First-principles data

hexagonal CsCrF4 [P-62m] / r²SCAN+U, by a search for non-collinear orders / M_tot (noncollinear) 0.00 μB per formula unit
hexagonal FeSc4Al3O12 [P-6m2] / r²SCAN+U, by a search for non-collinear orders / M_tot (noncollinear) 0.00 μB per formula unit